Computed values

MnNi4Be2Ga (P4/mmm) was studied in r2SCAN, where its bulk modulus equals 179 GPa.
cubic gadolinium gallium carbide (Gd3GaC) (Pm-3m, #221) was studied in optPBE-vdW, where its density of electronic states g(E) within roughly 0.2 eV on either side of the Fermi level equals 0.496 states/eV per atom, its DOS spin polarization near EF equals -20.09 % and its largest single-site spin moment (m_max) equals 6.801 μ_B.
Within HSE06 with spin–orbit coupling, orthorhombic barium magnesium phosphide (Ba2MgP2) (Ibam, #72) is found to have a σa/τ (undoped, 600 K) of 7.5e-06 ×10¹⁸ per Ω m s, a σa/τ (undoped, 900 K) of 0.0010 ×10¹⁸ per Ω m s, an undoped conductivity σ along lattice vector b divided by scattering time τ at 600 K of 1.3e-05 ×10¹⁸ per Ω m s, an undoped conductivity σ along lattice vector b divided by scattering time τ at 900 K of 0.0017 ×10¹⁸ per Ω m s, a ratio of c-axis electrical conductivity to relaxation time at 600 K without doping of 2.5e-05 ×10¹⁸ per Ω m s and a ratio of c-axis electrical conductivity to relaxation time at 900 K without doping of 0.0033 ×10¹⁸ per Ω m s.
Within r2SCAN+rVV10, Sr2MgAs2 (Cmc21) is found to have a mh* along a of 0.63 m0, a hole effective mass along [010] of 1.2 m0 and a hole effective mass along c of 1.5 m0.
Zn2Ni3O8 (R-3m) was studied in r2SCAN+U, where its cell volume per atom equals 10 Å3/atom.
orthorhombic intermetallic Mn5Co6Ru (Cmmm, #65) was studied in r2SCAN, where its ⟨V_Bader⟩(Mn) equals 10.7 Å^3, its ⟨V_Bader⟩(Co) equals 12.3 Å^3 and its ⟨V_Bader⟩(Ru) equals 15.2 Å^3.
Within r2SCAN, tetragonal intermetallic Mg5Au3 (I4/mcm, #140) is found to have an absorption cross section per unit volume of a small sphere in water from 400 to 700 nm of 11 μm²/μm³ and an absorption cross section per unit volume of a small sphere in water from 700 to 1350 nm of 2.5 μm²/μm³.
Within r2SCAN, CaAg2TiF8 (P2/m) is found to have an average net Bader charge per Ag atom of 0.82 e, an average net Bader charge per Ca atom of 1.70 e, an average net Bader charge per Ti atom of 2.53 e and an average net Bader charge per F atom of -0.73 e.
P213 FeSi(110) on Fd-3m La2Hf2O7(110) was studied in r2SCAN+rVV10 with HSE06 band edges, where its ΔEv (FeSi relative to La2Hf2O7) equals 2.92 eV and its ΔEc (FeSi relative to La2Hf2O7) equals -1.53 eV.
Within r2SCAN+rVV10, hexagonal zinc telluride (ZnTe) (P6_422, #181) (at T = 300 K) is found to have a phonon frequency at which cumulative κ_lat reaches 50% of the total of 40 cm^-1 and a phonon frequency at which cumulative κ_lat reaches 90% of the total of 93 cm^-1.
Within r2SCAN+rVV10, rhombohedral gallium niobium sulfide (Ga2Nb3S6) (R32, #155) is found to have a R(450 nm) of 41 %, a R(550 nm) of 40 %, a R(633 nm) of 38 % and a R(650 nm) of 37 %.
Within HSE06+D3, orthorhombic indium iodide (InI) (Cmcm, #63) is found to have a total (electronic + ionic) dielectric constant of 36. In experiments on it, the static permittivity is 26 (orthorhombic, 298 K).
Within r2SCAN with HSE06 band edges, Cr replacing Ge in wurtz-stannite Ag2CdGeS4 (under the most favorable growth conditions for the defect) is found to have a formation energy (EF = Eg/2) of 1.03 eV.
N replacing O in monoclinic barium strontium oxide (Ba5SrO6) (C2/m, #12) (4i position, fractional coordinates 0.26, 0, 0.75) was studied in r2SCAN with HSE06 band edges, where its ZPL (h⁺ capture at q = -1) equals 2.23 eV, its Franck–Condon shift for hole capture at charge -1 equals 0.78 eV, its average phonon energy for hole capture in charge state -1 equals 33 meV, its lower limit of the Huang-Rhys parameter for hole capture at q = -1 equals 23.4, its classical barrier for nonradiative hole capture in charge state -1 equals 0.67 eV and its peak emission energy Eem for hole capture at charge -1 (if radiative) equals 1.45 eV.
Within HSE06, orthorhombic rubidium lithium fluoride (Rb2Li3F5) (Ibam, #72) is found to have a calculated minimum direct band gap of 7.58 eV and a calculated band gap with SOC of 7.58 eV.
the La2O2Se(01-11)/La2O2S(01-11) heterojunction was studied in r2SCAN+rVV10 with HSE06 band edges, where its ΔEv (La2O2Se relative to La2O2S) equals 0.851 eV and its ΔEc (La2O2Se relative to La2O2S) equals 0.0298 eV.
Within r2SCAN+U, monoclinic cesium cobalt molybdenum oxide (CsCoMo2O8) (C2/m, #12) is found to have a formation energy relative to the convex hull of 28 meV per atom and a D_calc of 4.04 g/cm3.
Within r2SCAN, monoclinic intermetallic Sr4MgAu (P2_1/m, #11) is found to have a principal EFG component Vzz at the Mg site of -0.75 ×10²¹ V/m², an abs(CQ) for Mg of 3.62 MHz and a highest-frequency Mg NQR line of 1.07 MHz.
the CaMg2Sb2(0001)/SrBi2Ta2O9(100) heterojunction was studied in r2SCAN+rVV10 with HSE06 band edges, where its ΔEv (CaMg2Sb2 relative to SrBi2Ta2O9) equals 3.27 eV and its ΔEc (CaMg2Sb2 relative to SrBi2Ta2O9) equals 0.71 eV.
Within r2SCAN+rVV10 with HSE06 band edges, an In vacancy defect in monoclinic Li2In2SiSe6 (Cc, #9) (Wyckoff 4a (0.34, 0.07, 0.01), at the chemical potential limit that most favors the defect) (remark: further charges may be stable) is found to have a formation energy in the +3 charge state with the Fermi level at the valence band maximum of 0.95 eV, a formation energy in the +2 charge state with the Fermi level at the valence band maximum of 0.80 eV, a formation energy in the +1 charge state with the Fermi level at the valence band maximum of 1.18 eV, a formation energy in the 0 charge state with the Fermi level at the valence band maximum of 2.38 eV, a formation energy in the -1 charge state with the Fermi level at the valence band maximum of 3.27 eV and a formation energy in the -2 charge state with the Fermi level at the valence band maximum of 5.11 eV.
orthorhombic SrSF (Cmce, #64) was studied in r2SCAN, where its second-order elastic constant C44 equals 49.3 GPa, its second-order elastic constant C55 equals 25.4 GPa and its second-order elastic constant C66 equals 24.2 GPa.
Within r2SCAN+rVV10, AlGeAsO6 (P42nm) is found to have an electron effective mass of 0.36 m0.
orthorhombic Al3SbO6 (Cmc2_1, #36) was studied in r2SCAN+rVV10, where its magnetic moment equals 0.0 μB/atom.
tetragonal rubidium thallium neptunium fluoride (Rb2TlNpF8) (I-4m2, #119) was studied in HSE06, where its calculated minimum direct band gap equals 2.36 eV.